SrHfO3 [R3m] / SCAN / volume of the conventional unit cell (hexagonal axes, Z = 3): 208.7 Å³
Ga2Al3NP4 [#8] / DFT (PBEsol) / volume of the conventional unit cell (Z = 2): 358.1 Å³